| Formula | Symmetry | Functional | Result |
|---|---|---|---|
| Ga3CuGd | I4mm | DFT (r2SCAN) | conventional cell volume 177.9 Å³; number of formula units Z 2 |
| PtV3B4 | Pmmm | DFT-PBEsol | conventional cell volume (Z = 1) 74.59 Å³ |
| B2NP | P3m1 | DFT (LDA) | conventional cell volume 34.08 Å³; number of atoms in the cell 4; volume per atom 8.521 Å³ |
| Ga2Pd2Ca | I4/mmm | DFT-PBE | conventional cell volume 192.7 Å³; number of formula units Z 2 |
| InSrN | P4/nmm | DFT (r2SCAN) | conventional cell volume (6 atoms) 125.0 Å³; volume per atom 20.83 Å³ |
| Pd10MoV | C2/m | DFT (r2SCAN) | conventional cell volume (Z = 2) 356.5 Å³ |
| ZnCuNb2Ti2 | Pmma | DFT (r2SCAN) | conventional cell volume 190.9 Å³; number of atoms in the cell 12 |
| Rb2TiTeSe2 | Cmcm | HSEsol | conventional cell volume 787.4 Å³; number of formula units Z 4; volume per atom 32.81 Å³ |
| Li4CuCl5 | R3m | DFT-PBEsol | conventional cell volume (hexagonal axes, Z = 3) 589.2 Å³ |
| ScNbO4 | C2/c | PET-OMat-S (machine-learned potential) | conventional cell volume 274.2 Å³; number of formula units Z 4; volume per atom 11.43 Å³ |
| Ge2SeTe | Cm | SevenNet-0 (machine-learned potential) | conventional cell volume 643.6 Å³; number of formula units Z 6; volume per atom 26.82 Å³ |
| WTa | Cmmm | DFT-PBEsol | conventional cell volume (Z = 2) 66.08 Å³ |
| ZrB | Pbam | DFT-PBE | conventional cell volume 218.6 Å³; number of atoms in the cell 16 |
| TaZr2N3 | Immm | hybrid DFT (HSE06) | conventional cell volume (12 atoms) 136.3 Å³ |
| CaZrPt2Al | I-4m2 | DFT (r2SCAN) | conventional cell volume (10 atoms) 208.4 Å³ |
| MgPo | F-43m | hybrid DFT (HSE06) | conventional cell volume (8 atoms) 294.5 Å³ |
| Mn2CrRb3P3 | Cmme | r2SCAN+rVV10 | conventional cell volume 865.1 Å³; number of atoms in the cell 36 |
| AlCo3V2 | P4/mmm | DFT-PBEsol | conventional cell volume (6 atoms) 69.62 Å³ |
| BAlN2 | R3m | PET-OMAD-S (machine-learned potential) | conventional cell volume (hexagonal axes) 195.7 Å³; number of formula units Z 6 |
| Co3FeLa2 | Cmcm | DFT (r2SCAN) | conventional cell volume 420.5 Å³; number of atoms in the cell 24; volume per atom 17.52 Å³ |
| C2H3P | Cmc2_1 | PET-MAD-S 1.6+D3(BJ) (machine-learned potential) | conventional cell volume 309.5 Å³; number of atoms in the cell 24 |
| SrKSb | Pnma | r2SCANh | conventional cell volume (Z = 4) 480.4 Å³ |
| Al3As2Sb | P3m1 | PET-MAD-S 1.6 (machine-learned potential) | conventional cell volume 150.2 Å³; number of atoms in the cell 6 |
| CeN | Fm-3m | rev-vdW-DF2 | conventional cell volume 127.5 Å³; number of formula units Z 4; volume per atom 15.94 Å³ |